With r2SCAN meta-GGA, we obtain for Rh3Pt2B2 [No. 12] an energy above hull of 98 meV/atom, a cohesive energy of 5.95 eV/atom, a states at Fermi level of 0.85 per eV per atom, an unenhanced Sommerfeld coefficient of 14.07 mJ/(mol K²), a density of 13.91 g/cm³ and a formation energy with spin-orbit coupling of -0.211 eV/atom.

With r2SCAN meta-GGA, we obtain for Mg3IrAg [No. 63] an energy above hull of 47 meV/atom, a cohesive energy of 3.28 eV/atom, a states at Fermi level of 0.34 per eV per atom, an unenhanced Sommerfeld coefficient of 4.05 mJ/(mol K²), a density of 7.25 g/cm³ and a formation energy with spin-orbit coupling of -0.246 eV/atom.

Calculations on Mg3TiZn8 [No. 156] with r2SCAN meta-GGA yield an energy above hull of 32 meV/atom, a cohesive energy of 1.96 eV/atom, a states at Fermi level of 0.35 per eV per atom, an unenhanced Sommerfeld coefficient of 9.8 mJ/(mol K²) and a density of 5.67 g/cm³.

With r2SCAN meta-GGA, we obtain for Sc2Rh3Ir3B4 [No. 10] an energy above hull of 51 meV/atom, a cohesive energy of 6.58 eV/atom, a states at Fermi level of 0.28 per eV per atom, an unenhanced Sommerfeld coefficient of 7.9 mJ/(mol K²), a density of 11.1 g/cm³ and a formation energy with spin-orbit coupling of -0.695 eV/atom.

With r2SCAN meta-GGA, we obtain for La5Ga2Al [No. 140] an energy above hull of 25 meV/atom, a cohesive energy of 4.08 eV/atom, a states at Fermi level of 1.00 per eV per atom, an unenhanced Sommerfeld coefficient of 18.96 mJ/(mol K²) and a density of 5.86 g/cm³.

With r2SCAN meta-GGA, we obtain for Zr5AlPb3 [No. 193] an energy above hull of 0.0 meV/atom, a cohesive energy of 4.95 eV/atom, a states at Fermi level of 0.63 per eV per atom, an unenhanced Sommerfeld coefficient of 13.41 mJ/(mol K²), a density of 9.15 g/cm³ and a formation energy with spin-orbit coupling of -0.462 eV/atom.

Calculations on Ca2MgCu3Sn4 [No. 115] with r2SCAN meta-GGA yield an energy above hull of 50 meV/atom, a cohesive energy of 3.39 eV/atom, a states at Fermi level of 0.38 per eV per atom, an unenhanced Sommerfeld coefficient of 9.0 mJ/(mol K²), a density of 5.80 g/cm³ and a formation energy with spin-orbit coupling of -0.334 eV/atom.

With r2SCAN meta-GGA, we obtain for Ca2MnPt7P3 [No. 119] an energy above hull of 0.0 meV/atom, a cohesive energy of 5.38 eV/atom, a states at Fermi level of 0.31 per eV per atom, an unenhanced Sommerfeld coefficient of 9.4 mJ/(mol K²), a density of 12.13 g/cm³ and a formation energy with spin-orbit coupling of -0.940 eV/atom.

Calculations on HoCuSb2 [No. 129] with r2SCAN meta-GGA (remark: 4f levels left out) yield an energy above hull of 3 meV/atom, a states at Fermi level of 0.30 per eV per atom, an unenhanced Sommerfeld coefficient of 2.80 mJ/(mol K²), a density of 8.71 g/cm³ and a formation energy with spin-orbit coupling of -0.681 eV/atom.

Calculations on IrPt2Zn4 [No. 65] with r2SCAN meta-GGA yield an energy above hull of 89 meV/atom, a cohesive energy of 3.88 eV/atom, a states at Fermi level of 0.28 per eV per atom, an unenhanced Sommerfeld coefficient of 4.69 mJ/(mol K²), a density of 13.17 g/cm³ and a formation energy with spin-orbit coupling of -0.377 eV/atom.

With r2SCAN meta-GGA, we obtain for Mn4Fe3Ga2 [No. 2] an energy above hull of 83 meV/atom, a cohesive energy of 3.68 eV/atom, a states at Fermi level of 0.51 per eV per atom, an unenhanced Sommerfeld coefficient of 10.80 mJ/(mol K²) and a density of 7.27 g/cm³.

With r²SCAN+rVV10, we obtain for Rb2CrAs2 [Ibam] an energy above hull of 46 meV/atom, a cohesive energy of 2.77 eV/atom, a states at Fermi level of 0.69 per eV per atom, an unenhanced Sommerfeld coefficient of 8.20 mJ/(mol K²) and a density of 3.85 g/cm³.

Calculations on ZnMo6Te6 [C2] with r²SCAN+rVV10 yield an energy above hull of 9 meV/atom, a cohesive energy of 4.32 eV/atom, a states at Fermi level of 0.06 per eV per atom, an unenhanced Sommerfeld coefficient of 1.9 mJ/(mol K²), a density of 7.09 g/cm³ and a formation energy with spin-orbit coupling of -0.261 eV/atom.

Calculations on Sc7Ir2S2 [No. 44] with r2SCAN meta-GGA yield an energy above hull of 34 meV/atom, a cohesive energy of 5.63 eV/atom, a states at Fermi level of 0.51 per eV per atom, an unenhanced Sommerfeld coefficient of 13.2 mJ/(mol K²), a density of 5.95 g/cm³ and a formation energy with spin-orbit coupling of -1.231 eV/atom.

With r2SCAN meta-GGA, we obtain for ZrTa5Ru6 [No. 10] an energy above hull of 58 meV/atom, a cohesive energy of 7.36 eV/atom, a states at Fermi level of 0.62 per eV per atom, an unenhanced Sommerfeld coefficient of 17.6 mJ/(mol K²), a density of 13.9 g/cm³ and a formation energy with spin-orbit coupling of -0.427 eV/atom.

Calculations on RuIr3 [No. 221] with r2SCAN meta-GGA yield an energy above hull of 3 meV/atom, a cohesive energy of 6.96 eV/atom, a states at Fermi level of 0.83 per eV per atom, an unenhanced Sommerfeld coefficient of 7.80 mJ/(mol K²), a density of 20.08 g/cm³ and a formation energy with spin-orbit coupling of -0.043 eV/atom.

With r2SCAN meta-GGA, we obtain for Ba2Ag3In [No. 8] an energy above hull of 52 meV/atom, a cohesive energy of 2.84 eV/atom, a states at Fermi level of 0.48 per eV per atom, an unenhanced Sommerfeld coefficient of 6.84 mJ/(mol K²) and a density of 6.75 g/cm³.

With r2SCAN meta-GGA, we obtain for AgNb6Se8 [No. 147] an energy above hull of 81 meV/atom, a cohesive energy of 4.99 eV/atom, a states at Fermi level of 0.30 per eV per atom, an unenhanced Sommerfeld coefficient of 10.5 mJ/(mol K²) and a density of 7.09 g/cm³.

Calculations on Ca2Pt7AlSi3 [No. 119] with r2SCAN meta-GGA yield an energy above hull of 44 meV/atom, a cohesive energy of 5.72 eV/atom, a states at Fermi level of 0.22 per eV per atom, an unenhanced Sommerfeld coefficient of 6.8 mJ/(mol K²), a density of 11.65 g/cm³ and a formation energy with spin-orbit coupling of -0.952 eV/atom.

Calculations on CaZrPt2 [No. 123] with r2SCAN meta-GGA yield an energy above hull of 31 meV/atom, a cohesive energy of 5.84 eV/atom, a states at Fermi level of 0.57 per eV per atom, an unenhanced Sommerfeld coefficient of 5.36 mJ/(mol K²), a density of 10.64 g/cm³ and a formation energy with spin-orbit coupling of -1.026 eV/atom.

With r2SCAN meta-GGA, we obtain for CaYMgZn [No. 216] an energy above hull of 96 meV/atom, a cohesive energy of 2.49 eV/atom, a states at Fermi level of 0.74 per eV per atom, an unenhanced Sommerfeld coefficient of 6.96 mJ/(mol K²) and a density of 3.50 g/cm³.

With r2SCAN meta-GGA, we obtain for CoPt3 [No. 44] an energy above hull of 95 meV/atom, a cohesive energy of 5.48 eV/atom, a states at Fermi level of 0.98 per eV per atom, an unenhanced Sommerfeld coefficient of 9.28 mJ/(mol K²), a density of 18.35 g/cm³ and a formation energy with spin-orbit coupling of -0.027 eV/atom.

With r2SCAN meta-GGA, we obtain for Sr3LaPd4 [No. 123] an energy above hull of 50 meV/atom, a cohesive energy of 3.84 eV/atom, a states at Fermi level of 0.35 per eV per atom, an unenhanced Sommerfeld coefficient of 6.56 mJ/(mol K²) and a density of 6.76 g/cm³.

With r2SCAN meta-GGA, we obtain for FeCuAl2 [No. 123] an energy above hull of 0.0 meV/atom, a cohesive energy of 4.21 eV/atom, a states at Fermi level of 0.44 per eV per atom, an unenhanced Sommerfeld coefficient of 4.12 mJ/(mol K²) and a density of 5.74 g/cm³.

With r2SCAN meta-GGA, we obtain for Ba5Mg2In [No. 55] an energy above hull of 50 meV/atom, a cohesive energy of 2.16 eV/atom, a states at Fermi level of 0.63 per eV per atom, an unenhanced Sommerfeld coefficient of 11.84 mJ/(mol K²) and a density of 3.83 g/cm³.

Calculations on PrCuSn [No. 194] with r2SCAN meta-GGA (remark: 4f levels left out) yield an energy above hull of 0.0 meV/atom, a states at Fermi level of 0.25 per eV per atom, an unenhanced Sommerfeld coefficient of 1.74 mJ/(mol K²), a density of 7.40 g/cm³ and a formation energy with spin-orbit coupling of -0.638 eV/atom.

Calculations on inverse perovskite Yb3PbO with r2SCAN meta-GGA yield an energy above hull of 0.0 meV/atom, a cohesive energy of 4.06 eV/atom, a states at Fermi level of 0.29 per eV per atom, an unenhanced Sommerfeld coefficient of 3.35 mJ/(mol K²), a density of 11.22 g/cm³ and a formation energy with spin-orbit coupling of -1.695 eV/atom.

Calculations on Mn5S8 [No. 216] with r2SCAN meta-GGA yield an energy above hull of 34 meV/atom, a cohesive energy of 3.91 eV/atom, a states at Fermi level of 0.30 per eV per atom, an unenhanced Sommerfeld coefficient of 9.1 mJ/(mol K²) and a density of 3.59 g/cm³.

With r2SCAN meta-GGA, we obtain for LaMgSn6 [No. 123] an energy above hull of 112 meV/atom, a cohesive energy of 3.37 eV/atom, a states at Fermi level of 0.49 per eV per atom, an unenhanced Sommerfeld coefficient of 9.20 mJ/(mol K²), a density of 6.84 g/cm³ and a formation energy with spin-orbit coupling of -0.217 eV/atom.

Calculations on V6AlSb [No. 200] with r2SCAN meta-GGA yield an energy above hull of 62 meV/atom, a cohesive energy of 4.49 eV/atom, a states at Fermi level of 1.06 per eV per atom, an unenhanced Sommerfeld coefficient of 20.00 mJ/(mol K²), a density of 6.61 g/cm³ and a formation energy with spin-orbit coupling of -0.215 eV/atom.

Calculations on AgAuAl [No. 63] with r2SCAN meta-GGA yield an energy above hull of 57 meV/atom, a cohesive energy of 3.52 eV/atom, a states at Fermi level of 0.23 per eV per atom, an unenhanced Sommerfeld coefficient of 1.62 mJ/(mol K²), a density of 11.04 g/cm³ and a formation energy with spin-orbit coupling of -0.235 eV/atom.

With r2SCAN meta-GGA, we obtain for Ti3V3Pd2 [No. 25] an energy above hull of 65 meV/atom, a cohesive energy of 4.79 eV/atom, a states at Fermi level of 0.68 per eV per atom, an unenhanced Sommerfeld coefficient of 12.80 mJ/(mol K²) and a density of 7.10 g/cm³.